At the r2SCAN+rVV10 level, AuAlTe2 (space group Ibam) shows a magnetic moment of 0.00 μB per formula unit.